{"compound": "K4MgZnO4", "space_group": "Pbam", "method": "DFT-r2SCAN", "conventional cell volume [Å³]": 669.6, "number of atoms in the cell": 40, "volume per atom [Å³]": 16.74}
{"compound": "ZrHf2B6", "space_group": "P6/mmm", "method": "DFT-PBEsol", "conventional cell volume [Å³]": 88.65, "number of atoms in the cell": 9, "volume per atom [Å³]": 9.850}
{"compound": "monoclinic Pd-Cu-In compound Pd6CuIn3", "space_group": "P21/m, No. 11", "method": "DFT-r2SCAN", "conventional cell volume [Å³]": 320.4, "number of formula units Z": 2}
{"compound": "tetragonal Ru4Al3Ge (ruthenium aluminum germanide)", "space_group": "P4/mmm, No. 123", "method": "PET-OMat-S (machine-learned potential)", "conventional cell volume [Å³]": 109.1, "number of atoms in the cell": 8, "volume per atom [Å³]": 13.63}
{"compound": "cubic LiAlC (lithium aluminum carbide)", "space_group": "F-43m, No. 216", "method": "DFT-r2SCAN", "conventional cell volume [Å³]": 117.1, "number of formula units Z": 4}
{"compound": "trigonal AuSb7Te", "space_group": "P3m1, No. 156", "method": "DFT-r2SCAN", "conventional cell volume [Å³]": 263.1, "number of atoms in the cell": 9}
{"compound": "Zr3Ge", "space_group": "Pm-3m", "method": "DFT-r2SCAN", "conventional cell volume [Å³]": 81.43, "number of atoms in the cell": 4}
{"compound": "cubic Laves phase HoIr2", "method": "DFT-PBE", "conventional cell volume (24 atoms) [Å³]": 431.8}
{"compound": "BaSrGe6", "space_group": "Fm-3m", "method": "DFT-PBE", "conventional cell volume [Å³]": 764.2, "number of atoms in the cell": 32, "volume per atom [Å³]": 23.88}
{"compound": "monoclinic Cr7N (chromium nitride)", "space_group": "C2/m, No. 12", "method": "DFT-r2SCAN", "conventional cell volume (Z = 2) [Å³]": 198.7}
{"compound": "cubic Zr-Nb compound ZrNb", "space_group": "Fd-3m, No. 227", "method": "BEEF-vdW", "conventional cell volume [Å³]": 325.0, "number of atoms in the cell": 16, "volume per atom [Å³]": 20.31}
{"compound": "orthorhombic perovskite yttrium indium oxide", "method": "r2SCAN+rVV10", "conventional cell volume (Z = 4) [Å³]": 256.1}
{"compound": "B2 RhSc", "space_group": "Pm-3m, No. 221", "method": "DFT-r2SCAN", "conventional cell volume (Z = 1) [Å³]": 33.10}
{"compound": "rhombohedral Li4CrPu3S8 (lithium chromium plutonium sulfide)", "space_group": "R-3m, No. 166", "method": "DFT-r2SCAN", "conventional cell volume (hexagonal axes) [Å³]": 963.4, "number of formula units Z": 3}
{"compound": "hexagonal Ta-Nb compound Ta4Nb3", "space_group": "P6/mmm, No. 191", "method": "DFT-HSE06", "conventional cell volume [Å³]": 128.7, "number of atoms in the cell": 7}
{"compound": "monoclinic Al4GaInN12Sc6", "space_group": "Cm, No. 8", "method": "MACE-MPA-0 (machine-learned potential)", "conventional cell volume [Å³]": 625.6, "number of atoms in the cell": 48}
{"compound": "cubic Nb-Fe-Co-Al compound NbFeCoAl", "space_group": "F-43m, No. 216", "method": "DFT-r2SCAN", "conventional cell volume (Z = 4) [Å³]": 210.9}
{"compound": "monoclinic Fe2OS", "space_group": "C2/m, No. 12", "method": "DFT-PBEsol", "conventional cell volume [Å³]": 91.17, "number of atoms in the cell": 8}
{"compound": "Sr3ScInSb4", "space_group": "Pmn21", "method": "DFT-r2SCAN", "conventional cell volume [Å³]": 1269, "number of formula units Z": 4}
{"compound": "C8H20N14Ni", "space_group": "P-1", "method": "r2SCAN+rVV10", "conventional cell volume [Å³]": 342.3, "number of formula units Z": 1}
{"compound": "TiMo3S2Te6", "space_group": "P3m1", "method": "r2SCAN+rVV10", "conventional cell volume [Å³]": 287.5, "number of formula units Z": 1}
{"compound": "trigonal BaClO6Rh", "space_group": "P312, No. 149", "method": "vdW-DF", "conventional cell volume [Å³]": 139.4, "number of atoms in the cell": 9, "volume per atom [Å³]": 15.48}
{"compound": "trigonal Ag-Cu-In compound Ag2CuIn", "space_group": "P3m1, No. 156", "method": "PET-OMat-S (machine-learned potential)", "conventional cell volume (4 atoms) [Å³]": 73.13}
{"compound": "monoclinic ZrV2Te4 (zirconium vanadium telluride)", "space_group": "Cm, No. 8", "method": "DFT-r2SCAN", "conventional cell volume [Å³]": 367.5, "number of atoms in the cell": 14}
{"compound": "antiperovskite Fe3NRh", "method": "DFT-r2SCAN", "conventional cell volume (5 atoms) [Å³]": 56.50}
{"compound": "trigonal MoAlN2 (molybdenum aluminum nitride)", "space_group": "P3m1, No. 156", "method": "DFT-r2SCAN", "conventional cell volume (Z = 1) [Å³]": 44.49}
{"compound": "orthorhombic NbOTe", "space_group": "Cmmm, No. 65", "method": "DFT-PBE", "conventional cell volume [Å³]": 226.3, "number of formula units Z": 4}
{"compound": "cubic VFe2B (vanadium iron boride)", "space_group": "Fm-3m, No. 225", "method": "DFT-PBE", "conventional cell volume (16 atoms) [Å³]": 154.2}
{"compound": "monoclinic InMg2NaSSe3", "space_group": "Cm, No. 8", "method": "DFT-PBEsol", "conventional cell volume (Z = 2) [Å³]": 433.0, "volume per atom [Å³]": 27.06}
{"compound": "tetragonal zirconia (ZrO2)", "space_group": "P42/nmc, No. 137", "method": "rigid-ion Morse (force field)", "remark": "doubtful", "conventional cell volume (Z = 2) [Å³]": 66.04}
{"compound": "cubic Y-Pt-Au compound Y2PtAu", "space_group": "Fm-3m, No. 225", "method": "DFT (LDA)", "conventional cell volume (Z = 4) [Å³]": 332.9}
{"compound": "orthorhombic BaZnSnSe4 (barium zinc tin selenide)", "space_group": "Fdd2, No. 43", "method": "DFT-r2SCAN", "conventional cell volume (224 atoms) [Å³]": 6866}